First-principles data

At the r2SCAN+rVV10 level, C18H8N2 [P21/c] shows a calculated direct band gap deformation potential ∂Eg,dir/∂ln V of 0.74 eV and a bulk modulus −V(∂P/∂V) of 10.3 GPa.
According to r2SCAN+rVV10, CdCN3H6I3 [Cc] has a calculated direct band gap deformation potential ∂Eg,dir/∂ln V of 0.05 eV and a bulk modulus −V(∂P/∂V) of 11.1 GPa.